First-principles data

| formula | space group | method | result |
|---|---|---|---|
| C9H10N4O | P-1 | r2SCAN+rVV10 | avg. Bader vol. (C) 9.5 Å3; avg. Bader vol. (H) 5.2 Å3; avg. Bader vol. (O) 14.5 Å3; avg. Bader vol. (N) 16.7 Å3 |
| Cu1 Rh1 Ti4 | P4/mmm | r2SCAN | avg. Bader vol. (Ti) 12.7 Å3; avg. Bader vol. (Rh) 20.9 Å3; avg. Bader vol. (Cu) 18.3 Å3 |
| Ba5 Li1 Nb4 O15 | R-3m | r2SCAN | avg. Bader vol. (Li) 3.2 Å3; avg. Bader vol. (Ba) 21.7 Å3; avg. Bader vol. (Nb) 9.2 Å3; avg. Bader vol. (O) 13.3 Å3 |
| H1 I2 N3 Sr6 | P-3m1 | r2SCAN+rVV10 | avg. Bader vol. (Sr) 19.7 Å3; avg. Bader vol. (N) 23.1 Å3; avg. Bader vol. (H) 17.4 Å3; avg. Bader vol. (I) 42.5 Å3 |
| Cu1 Zn3 | P63/mmc | r2SCAN | avg. Bader vol. (Cu) 13.2 Å3; avg. Bader vol. (Zn) 13.1 Å3 |
| Na2Rh2GeS6 | C2/m | r2SCAN | avg. Bader vol. (Na) 9.5 Å3; avg. Bader vol. (Rh) 13.9 Å3; avg. Bader vol. (Ge) 11.2 Å3; avg. Bader vol. (S) 25.6 Å3 |
| Ce1 Hg1 Te3 Tl1 | Cmcm | r2SCAN+rVV10 | avg. Bader vol. (Tl) 31.4 Å3; avg. Bader vol. (Ce) 22.4 Å3; avg. Bader vol. (Hg) 26.1 Å3; avg. Bader vol. (Te) 41.0 Å3 |
| Ca3 Ga3 Ge2 Ru1 | P-62m | r2SCAN | avg. Bader vol. (Ca) 13.5 Å3; avg. Bader vol. (Ru) 24.5 Å3; avg. Bader vol. (Ga) 19.2 Å3; avg. Bader vol. (Ge) 28.7 Å3 |
| Hf3 In1 | Pm-3m | r2SCAN | avg. Bader vol. (Hf) 19.9 Å3; avg. Bader vol. (In) 26.1 Å3 |
| Bi1 Cs1 F6 Mg1 | Imma | r2SCAN | avg. Bader vol. (Cs) 38.3 Å3; avg. Bader vol. (Bi) 17.8 Å3; avg. Bader vol. (Mg) 4.4 Å3; avg. Bader vol. (F) 16.5 Å3 |